Simulation summary

LaMnHfO5 in Pc by r2SCAN+U -> total magnetic moment per formula unit 0.00 μB
TaRe2 in P-3m1 by r²SCAN -> total magnetic moment per formula unit 0.00 μB
MnVP2 in P-3m1 by r²SCAN (remark: other calculations of this phase find no net moment) -> total magnetic moment per formula unit 1.98 μB
LiTi5Sn3 in Cmcm by PBE -> total magnetic moment per formula unit 1.4 μB
MnNiGe in P4/nmm by r2SCAN+rVV10 -> total magnetic moment per formula unit 3.2 μB
δ-U2Ti by r²SCAN -> total magnetic moment per formula unit 0.00 μB
kesterite-type Cu2ZnGeTe4 by r2SCAN+rVV10 -> total magnetic moment per formula unit 0.00 μB
Cu2MgTiO4 in P2/m, No. 10 by r2SCAN+U -> total magnetic moment per formula unit 0.00 μB
Sc2Pt11Bi4 in Amm2, No. 38 by r²SCAN -> total magnetic moment per formula unit 0.00 μB
Be4IBrF6 in C2, No. 5 by r²SCAN -> total magnetic moment per formula unit 0.00 μB
Sc7O8 in Fm-3m, No. 225 by PBEsol -> total magnetic moment per formula unit 0.00 μB
germanane (germanium monohydride) in P-3m1, No. 164 by r2SCAN+rVV10 -> total magnetic moment per formula unit 0.00 μB
Zn2MoSiN4 in Pca21 by r²SCAN -> total magnetic moment per formula unit 0.00 μB
CaSnF6 in Cmcm, No. 63 by r²SCAN -> total magnetic moment per formula unit 0.00 μB
K2ZnGeH(SH)S3 in P-1, No. 2 by r²SCAN -> total magnetic moment per formula unit 0.00 μB
alpha-sodium thioantimonate by r2SCANh -> total magnetic moment per formula unit 0.00 μB